{"formula": "EuMg2Sb2", "sg": "P-3m1, No. 164", "case": "neutral Vac_Mg, 30-atom cell", "xc": "DFT-PBEsol", "mean radial displacement of the defect's first coordination shell (positive outward) [Å]": 0.043, "maximum atomic displacement in the host lattice [Å]": 0.176}